First-principles data

r2SCAN gives orthorhombic VHfSi2 (Pmmm, No. 47) a unit cell volume of 60.16 Å³ and a number of formula units Z of 1. BLYP predicts that trigonal W2InCsO8 (P-3m1, No. 164) has a unit-cell volume (Z = 1) of 272.6 Å³. PBE gives AlB2-type ScB2 a cell volume of 30.15 Å³, a number of atoms in the cell of 3 and a volume per atom of 10.05 Å³. rev-vdW-DF2 predicts that rhombohedral SnMoTiS6 (R3, No. 146) has a volume of the conventional unit cell (hexagonal axes, Z = 3) of 554.0 Å³ and a volume per atom of 20.52 Å³. r2SCAN gives trigonal Tl4Cd5Cs (P-3m1, No. 164) a cell volume of 315.8 Å³ and a number of atoms in the cell of 10. PBEsol gives Ga3AlP3Sb (Amm2) a conventional cell volume of 354.3 Å³ and a number of formula units Z of 2. PBE+U gives orthorhombic FeCd2AsO6 (Cmc21, No. 36) a unit-cell volume (40 atoms) of 557.2 Å³. r2SCAN+rVV10 predicts that SnHPO4 (P21/c) has a conventional cell volume (28 atoms) of 351.4 Å³. PBE+U predicts that orthorhombic RhGdB2 (Pnma, No. 62) has a cell volume of 207.2 Å³ and a number of formula units Z of 4. r2SCAN predicts that B2 HfNi has a volume of the conventional unit cell (2 atoms) of 31.58 Å³. r2SCAN+rVV10 gives rock-salt YbS (Fm-3m) a unit cell volume (8 atoms) of 168.6 Å³. r2SCAN+D3(BJ)-ATM gives tetragonal Mo3ZrC4 (I4/mmm, No. 139) a unit cell volume of 173.7 Å³, a number of atoms in the cell of 16 and a volume per atom of 10.86 Å³. PBEsol+D3(BJ) predicts that gray antimony (Sb) has a unit cell volume (hexagonal axes) of 168.2 Å³ and a number of atoms in the cell of 6. PBEsol predicts that monoclinic TiMoW2Si5 (Cm, No. 8) has a unit cell volume (18 atoms) of 249.9 Å³. PET-MAD-S 1.6 (machine-learned potential) gives monoclinic Mg5CaSe6 (C2/m, No. 12) a unit cell volume (Z = 2) of 515.1 Å³. PBEsol+D3(BJ) predicts that tetragonal GeP has a unit cell volume of 67.68 Å³ and a number of formula units Z of 2.